La4Ga2O9 (space group P21/c), (011) surface, ending in O over O and 2 Ga / r²SCAN / E$_{surf}$: 0.99 J/m2
orthorhombic Sr$_{5}$TaN$_{4}$F$_{2}$ (space group #38) / r²SCAN / mean atoms-in-molecules (AIM) charge on Sr: 1.45 e / mean atoms-in-molecules (AIM) charge on Ta: 2.36 e / mean atoms-in-molecules (AIM) charge on N: -1.86 e
trigonal ZrFe$_{2}$P$_{2}$ (space group #164) / r²SCAN / interband part of Im ε(ω) at a photon energy of 3 eV: 14 / interband part of Im ε(ω) at a photon energy of 5 eV: 9.8
tetragonal BaPtN (space group #131) / AM05 / DOS within ~0.4 eV of E$_{F}$: 0.302 states/eV per atom
Hf4RhZn (space group P4/mmm) / r²SCAN / g(E$_{F}$): 0.56 per eV per atom
Nb$_{3}$WMo$_{2}$, film with its surfaces parallel to the (010) planes, approximately 8 Å in thickness, {100}-oriented in the parent tetragonal frame, rhenium in place of the outermost molybdenum / PBEsol / DOS within ~0.2 eV of E$_{F}$: 1.091 states/eV per atom
C8H8O4W (space group Aea2) / r²SCAN+rVV10 / heat of formation: -0.32 eV/atom
monoclinic CdHgZn$_{2}$S$_{3}$Se (space group #8) / r²SCAN / cell volume per atom: 23.3 Å³/atom
Rb2NiSb2 (space group Cmcm) / SevenNet-0 (machine-learned potential) / polycrystalline shear modulus in the Voigt-Reuss-Hill approximation: 9.00 GPa / Hill Young's modulus E$_{H}$: 23.66 GPa / polycrystalline Poisson's ratio ν (Hill average): 0.315 / longitudinal wave velocity of the polycrystalline aggregate: 2.660 km/s / polycrystalline transverse sound velocity: 1.382 km/s / θ$_{D}$^el: 143.0 K
orthorhombic dimanganese boride, (111) facet, top layer Mn, then 2 Mn / r²SCAN / local moment on the manganese atoms nearest the surface: 3.73 Bohr magnetons
InZr2Te4 (space group P2/m) / PBEsol / magnetization M: 0.00 μB per atom
rhombohedral Sc$_{5}$Nb$_{3}$Fe$_{6}$Be$_{9}$Al (space group #160) / PBEsol (remark: the magnetic order is undecided) / magnetization M: 0.00 μB per atom
amorphous Hf60Zr40 oxide / r²SCAN+rVV10 (remark: a learned potential made the glass) / Cahill-Pohl minimum thermal conductivity at 300 K: 0.98 W/m-K / high-temperature limit of the Cahill-Pohl minimum thermal conductivity: 1.1 W/m-K / longitudinal elastic wave speed: 5.13 km/s / shear sound velocity: 2.72 km/s
MgZn2-type ZrRu$_{2}$ / r²SCAN / Zr 4d orbital occupancy per atom: 2.9 / zirconium 4d band centre (filled states only, Fermi level at zero): -2.42 eV / Ru 4d orbital occupancy per atom: 7.2 / ruthenium 4d band centre (filled states only, Fermi level at zero): -2.92 eV
hexagonal Hf$_{6}$BP$_{2}$ (space group #189) / r²SCAN / lightness (L*): 80 / a*: 0.00 / b* coordinate in CIELAB colour space: 2 / C* value in CIELAB color space: 2
Sr8CuIn2 (space group C2/m) / r²SCAN / second-order elastic constant C$_{11}$: 26.9 GPa / second-order elastic constant C$_{12}$: 12.8 GPa / second-order elastic constant C$_{13}$: 11.8 GPa / second-order elastic constant C$_{22}$: 38.2 GPa / second-order elastic constant C$_{23}$: 13.8 GPa / second-order elastic constant C$_{33}$: 30.0 GPa
magnesium aluminium oxide spinel (space group #227), V$_\text{Mg}$ center / r²SCAN with HSE06 band edges / emission FWHM at 300 K for electron capture in charge state -1: 0.82 eV
rhombohedral BaAu$_{6}$Al (space group #166) / r²SCAN / cell volume per atom: 22.5 Å³/atom
trigonal SrMg$_{5}$Bi$_{4}$ (space group #164) / rMS-RPBEl / heat of formation: -0.41 eV/atom
tetragonal Sr$_{4}$MgZn (space group #123) / r²SCAN / g(E$_{F}$): 0.92 per eV per atom
scheelite calcium wolframate / r²SCAN / depth of the electron polaron state below the conduction band minimum: 1.87 eV / E$_{ST}$ (electron): 0.82 eV / depth of the self-trapped electron level on W: 1.87 eV
orthorhombic K$_{2}$PbInBr$_{5}$ (space group #36) / r²SCAN+rVV10 / energy above the convex hull: 71 meV/atom / cohesive energy of the solid: 3.00 eV/atom / mass per unit volume: 3.90 g/cm³ / formation energy per atom including spin-orbit coupling: -1.301 eV/atom
trigonal Sr$_{3}$Cu$_{2}$FeO$_{9}$ (space group #164) / r²SCAN / resistivity–mean free path product along the worst axis: 147 ×10⁻¹⁶ Ω m²
tetragonal TiPdPtAu (space group #119) / EAM (force field) / lowest ω$_{opt}$(Γ) (< 0 if imaginary): 98.05 cm⁻¹
LaScPd2Ge2 (space group P-3m1) / r²SCAN / reflectivity at 450 nm: 45 % / reflectivity at 550 nm: 40 % / reflectivity at 633 nm: 41 % / reflectivity at 650 nm: 43 %
GeSe(100)/Sn$_{2}$S$_{3}$(001) stack / r²SCAN+rVV10 / separation work: 0.309 J/m2 / shortest nearest-neighbour distance across the interface: 3.10 angstrom / interface dipole Δ: 0.00822 eV
Mg2GeSe4 (space group Pnma) / revTPSS / heat of formation: -0.93 eV/atom
monoclinic LiTlMoCl$_{6}$ (space group #5) / r²SCAN+U+rVV10 / magnitude of the Mo spin magnetic moment with spin-orbit coupling: 1.45 Bohr magnetons / total spin moment (SOC included): 2.00 μB per formula unit
orthorhombic ZrFe$_{4}$As$_{2}$ (space group #58) / r²SCAN / highest magnetic moment on any atom: 2.67 Bohr magnetons / magnetization: 1.15 T / Fermi-level spin polarization magnitude: 38 % / E(lowest non-FM order) − E(FM): 51 meV per magnetic atom
cubic Ga$_{3}$AlN$_{4}$ (space group #215), n-type carriers / r²SCAN + spin-orbit coupling / Seebeck coefficient at 600 K and a carrier concentration of 1e+18 cm⁻³: -393 uV/K / Seebeck coefficient at 600 K and a carrier concentration of 1e+19 cm⁻³: -204 uV/K / Seebeck coefficient at 600 K and a carrier concentration of 1e+20 cm⁻³: -67 uV/K
CaIrPb2 (space group Cmcm), +2% biaxial strain in the (001) plane / r²SCAN / DOS within ~0.2 eV of E$_{F}$: 0.478 states/eV per atom / strain-induced change in total energy: 4.105 meV/atom / mean in-plane stress (negative in compression): 1.356 GPa
Ge5C3 (space group I-42m) / PET-OMat-S+D3(BJ) (machine-learned potential) / cell volume per atom: 14.2 Å³/atom